| compound | symmetry | method | result |
|---|---|---|---|
| rhombohedral SnRbF₃ | R3c | rev-vdW-DF2 | net magnetic moment per f.u. 0.00 μ_B |
| hexagonal calcium monophosphide | P6₃/mmc | DFT-r2SCAN | total spin moment per formula unit 0.00 μB |
| tetragonal ZnLiKGeP₄ | I4̄ | r2SCAN+rVV10 | net magnetic moment 0.00 μB per formula unit |
| monoclinic Ru₂BaO₈ | C2/m | DFT-HSE06 | net moment per formula unit 2.00 μB |